SevenNet-l3i5 (machine-learned potential) predicts that CuCdO2 (P4/mmm, #123) has a unit cell volume (4 atoms) of 47.16 Å³ and a volume per atom of 11.79 Å³.
r2SCAN+D4 predicts that CuSe2Cl (P21/c) has a unit cell volume of 377.1 Å³ and a number of formula units Z of 4.
rVV10 gives SrB4O7 (Pmn21, #31) a unit cell volume (Z = 2) of 206.6 Å³ and a volume per atom of 8.610 Å³.
rev-vdW-DF2 predicts that In2Zn3S6 (P3m1, #156) has a unit cell volume of 239.0 Å³, a number of formula units Z of 1 and a volume per atom of 21.73 Å³.